Within r2SCAN, Ba2PaO4 in Pbam is found to have a formation energy from the elements of -3.3 eV per atom.